DFT results

Al4Se4BrClI2 (P1) was studied in LDA, where its calculated band gap equals 1.80 eV.